DFT results

r2SCAN+rVV10 run on Y7P3 (P6_3mc, No. 186) finished: volume magnetization μ0M = 0.051 T, P(EF) = -31 %
DFT-r2SCAN run on HfNi2Rh (P4/mmm, No. 123) finished: volume magnetization μ0M = 0.15 T, P(EF) = -67 %
r2SCAN+U run on LaCrF7 (P2_1/c, No. 14) finished: volume magnetization μ0M = 0.17 T
DFT-r2SCAN run on Fe6IrSi (P4/mmm, No. 123) finished: volume magnetization μ0M = 2.01 T, P(EF) = -46 %
DFT-r2SCAN run on Cu9(PO4)8 (P-1, No. 2) finished: volume magnetization μ0M = 0.060 T, P(EF) = 100 %
DFT-r2SCAN run on Fe3RhPt12 (P4/mmm, No. 123) finished: volume magnetization μ0M = 0.051 T, P(EF) = -4 %
DFT-r2SCAN run on ZrIrIn (P-62m, No. 189) finished: volume magnetization μ0M = 0.017 T, P(EF) = 23 %
DFT-r2SCAN run on dicobalt arsenide (Co2As) (P-62m, No. 189) finished: volume magnetization μ0M = 0.36 T, P(EF) = 13 %
DFT-r2SCAN run on Sc2AgGa3 (Pmm2, No. 25) finished: volume magnetization μ0M = 0.025 T, P(EF) = -14 %
r2SCAN+rVV10 run on Gd5CuBi3 (P63/mcm) finished: volume magnetization μ0M = 1.90 T, P(EF) = 64 %
DFT-r2SCAN run on Sc3ZrCo (C2/m, No. 12) finished: volume magnetization μ0M = 0.054 T, P(EF) = -3 %
DFT-r2SCAN run on LaFe2Ga (Pmma) finished: volume magnetization μ0M = 0.65 T, P(EF) = -4 %
DFT-r2SCAN run on Na3U2VSe6 (C2/m, No. 12) finished: volume magnetization μ0M = 0.31 T
r2SCAN+U run on CsPu(AsO4)2 (P-3, No. 147) finished: volume magnetization μ0M = 0.16 T
DFT-r2SCAN run on Ti3Fe2Pd2As4 (Pm) finished: volume magnetization μ0M = 0.27 T, P(EF) = -48 %
DFT-r2SCAN run on Ca2CrNi3P4 (P-4m2) finished: volume magnetization μ0M = 0.21 T, P(EF) = 49 %
DFT-r2SCAN run on Ti4TaBi2 (I4/mcm) finished: volume magnetization μ0M = 0.044 T, P(EF) = -11 %
r2SCAN+U run on AcFeSbO6 (P-31c, No. 163) finished: volume magnetization μ0M = 0.37 T
DFT-r2SCAN run on Zr6Ga2C (P2_1/c, No. 14) finished: volume magnetization μ0M = 0.073 T, P(EF) = -16 %
DFT-r2SCAN run on Li3PaPu3S8 (R-3m, No. 166) finished: volume magnetization μ0M = 0.54 T
DFT-r2SCAN run on Y2Ag2Al (Immm, No. 71) finished: volume magnetization μ0M = 0.048 T, P(EF) = 1 %
DFT-r2SCAN run on La8CoNiPt2 (P2/m, No. 10) finished: volume magnetization μ0M = 0.024 T, P(EF) = 4 %
r2SCAN+U+rVV10 run on TlVBr4 (C2/m) finished: volume magnetization μ0M = 0.13 T
DFT-r2SCAN run on YCo4Al8 (I4/mmm, No. 139) finished: volume magnetization μ0M = 0.19 T, P(EF) = -24 %